Computed values

CdAs2 (I4122), W substituting for Cd, 1 in 8
functional: AM05
remark: doubtful: it includes the strain energy of another functional's geometry
substitutional energy: 3.85 eV

TaSn3S4Se4 (P2/m), As substituting for S (As_{S}) (next to 2 Sn and 1 Ta), 1 of 8 replaced
functional: r2SCAN+D3(BJ)
substitutional energy: 1.63 eV

NpSn3 (P4/mmm), Ca substituting for Np (Ca_{Np}), 1 of 8 replaced
functional: r2SCAN
remark: doubtful: it includes the strain energy of another functional's geometry
substitutional energy: 0.18 eV

magnesium boron nitride (P4/mmm), Co substituting for B (Co_{B}), 1 of 8 replaced
functional: r2SCAN
substitutional energy: 3.31 eV

Nb5CrCN5 (Pm), Hf substituting for Nb (site 2 of 5), 1 in 10
functional: r2SCAN+rVV10
remark: not the ground state
substitutional energy: -1.21 eV

Y5ScN6 (C2/m), Si substituting for N (Si_{N}) (site 2 of 2), 1 of 24 replaced
functional: r2SCAN
substitutional energy: 6.33 eV

Zr4AlN3 (P63/mmc), C substituting for N (C_{N}) (site 1 of 2), 1 of 18 replaced
functional: r2SCAN
substitutional energy: 1.42 eV

LiNbO3 (Pm), Re substituting for Nb, 1 in 6
functional: LDA
remark: doubtful: it includes the strain energy of another functional's geometry
substitutional energy: 4.41 eV

AgSnBi (F-43m), Ca substituting for Ag (Ca_{Ag}), 1 of 8 replaced
functional: LAK
remark: doubtful: it includes the strain energy of another functional's geometry
substitutional energy: -1.39 eV

NiAs-type cobalt monoantimonide, Bi substituting for Sb (Bi_{Sb}), 1 of 16 replaced
functional: HSE06
substitutional energy: 0.87 eV

CoCuF6 (C2/m), Cd substituting for Cu (Cd_{Cu}), 1 of 4 replaced
functional: r2SCAN+rVV10
substitutional energy: -0.96 eV

HgZn5S4Se2 (P1), Cd substituting for Zn (Cd_{Zn}) (site 1 of 5), 1 of 10 replaced
functional: PBEsol
substitutional energy: 0.41 eV

FeRh2Pt9 (P4/mmm), Zn substituting for Fe, 1 in 4
functional: PBEsol
substitutional energy: -0.66 eV

tetragonal PbTiO3 (P4mm), Lu substituting for Ti, 1 in 8
functional: mBEEF
remark: doubtful: it includes the strain energy of another functional's geometry
substitutional energy: 1.41 eV

TiNi12 (I4/mmm), Co substituting for Ni (Co_{Ni}) (12-fold site), 1 of 24 replaced
functional: PBEsol
substitutional energy: 0.10 eV

zircon-type lutetium orthovanadate (I41/amd), Sc substituting for Lu (Sc_{Lu}), 1 of 8 replaced
functional: vdW-DF2
remark: doubtful: it includes the strain energy of another functional's geometry
substitutional energy: 0.71 eV